| Crystal | Space group | System | Method | Result |
|---|---|---|---|---|
| EuHF₁₀B₂ | P2₁/m, No. 11 | - | DFT (r2SCAN) | mean electron effective mass 34.00 electron masses |
| CaMnAs2 | I4/mmm | at 1.5 GPa | DFT (r2SCAN) | density of states within about 0.2 eV of the Fermi level 0.131 states/eV per atom; largest spin moment on one atom 3.495 μB |